Ba₃YInSb₄ (P6₃mc) by r²SCAN → cell volume V 661.7 Å³, number of formula units Z 2
Ti₅Cr₃ (P4/mmm) by r²SCAN → cell volume V (8 atoms) 118.6 Å³
Na₁₀Ba₂O₇ (Cm) by r²SCAN → cell volume V 622.8 Å³, number of formula units Z 2
NaBaSF (P4/nmm) by N12 → cell volume V 176.3 Å³, number of formula units Z 2
SrLaAsS (R3m) by GGA-PBEsol → cell volume V (hexagonal axes) 335.0 Å³, number of atoms in the cell 12, volume per atom 27.92 Å³
CuTaO₃ (Cmcm) by GGA-PBE → cell volume V 328.8 Å³, number of formula units Z 4
ordered ZnS₀.₅Se₀.₅ (P3m1) by Stillinger-Weber (force field) → cell volume V 85.71 Å³, number of atoms in the cell 4
quartz (silicon(IV) oxide) (P3₂21) by GGA-PBE → cell volume V (9 atoms) 113.1 Å³
AgMg3Zn2 (Amm2) by DFT-LDA → cell volume V 197.9 Å³, number of atoms in the cell 12
Ti₆GaC (R-3) by PET-OMat-S (machine-learned potential) → cell volume V (hexagonal axes, Z = 3) 376.2 Å³
BaLa2ZnO5 (I4/mcm) by DFT-LDA → cell volume V (Z = 4) 522.4 Å³
Na₃LiPa₂Te₆ (C2/m) by r2SCAN+rVV10 → cell volume V 755.5 Å³, number of formula units Z 2
CoPd₃ (I4/mmm) by HSE → cell volume V (8 atoms) 118.0 Å³
zirconium silicon selenide (ZrSiSe) (P4/nmm) by r²SCAN → cell volume V (6 atoms) 113.5 Å³, volume per atom 18.92 Å³
PbSc₂ZrO₆ (I-42m) by GGA-PBEsol → cell volume V (Z = 2) 247.5 Å³
CoAsO₄ (C2/m) by r2SCAN+D3(BJ) → cell volume V (Z = 2) 123.5 Å³
CuSi (P6₃/mmc) by GGA-PBEsol → cell volume V 66.25 Å³, number of atoms in the cell 4
Zr6Al2GaN3 (C2/m) by r²SCAN → cell volume V (Z = 2) 391.2 Å³, volume per atom 16.30 Å³
ReFePd (P3m1) by GGA-PBEsol (remark: not the ground state; doubtful) → cell volume V (Z = 1) 39.51 Å³, volume per atom 13.17 Å³
Y₂V₂O₇ (P-1) by r2SCAN+U → cell volume V 319.9 Å³, number of formula units Z 2, volume per atom 14.54 Å³
Al₃GaN₂P₂ (P3m1) by r2SCAN+D3(BJ)-ATM → cell volume V 120.8 Å³, number of formula units Z 1
LiScAuGa (F-43m) by PET-MAD-S 1.6 (machine-learned potential) → cell volume V (Z = 4) 264.5 Å³, volume per atom 16.53 Å³
CuInSn2O6 (Amm2) by GGA-PBEsol → cell volume V (20 atoms) 270.7 Å³
SiGe (P6₃/mmc) by GGA-PBE → cell volume V 73.48 Å³, number of formula units Z 2
LiZn (Cmmm) by MACE-MPA-0 (machine-learned potential) → cell volume V (4 atoms) 60.79 Å³
KBaPaO₄ (P4/mmm) by r²SCAN → cell volume V (14 atoms) 261.8 Å³
YTiGe (P4/nmm) by GGA-PBEsol → cell volume V (6 atoms) 122.1 Å³
chalcopyrite cadmium silicon diarsenide (I-42d) by HSE → cell volume V 383.5 Å³, number of formula units Z 4
Mg₂SnMoSe₆ (P-1) by r2SCAN+rVV10 → cell volume V 1856 Å³, number of formula units Z 8
TcRu₂RhB₆ (P3m1) by r²SCAN → cell volume V (Z = 1) 94.20 Å³
Co₃Zn (P6₃/mmc) by r²SCAN → cell volume V 91.04 Å³, number of atoms in the cell 8, volume per atom 11.38 Å³
WZ indium monoarsenide by PBE0 → cell volume V 113.1 Å³, number of formula units Z 2